DFT results

r²SCAN gives BaPdF4 (barium palladium fluoride) (space group Cmc21, no. 36) a total spin moment of 0.00 μB per formula unit.